DFT results

r2SCAN predicts that Ba₂PdHfO₆ [Fm-3m] has a hole polaron coupling constant (Froehlich alpha) of 3.21 and a binding energy of the hole polaron of 217 meV.

r2SCAN gives LaAgO3 [Pbcm] a hole polaron coupling constant (Froehlich alpha) of 2.86, a binding energy of the hole polaron of 137 meV and a hole-polaron mass m_pol of 4.3 m_e.

r2SCAN gives Mg₂MoO₄(SeO₃) [P2₁] a hole polaron coupling constant (Froehlich alpha) of 4.25, a binding energy of the hole polaron of 285 meV, a hole-polaron mass m_pol of 7.4 m_e and a mean polar LO phonon energy of 63 meV.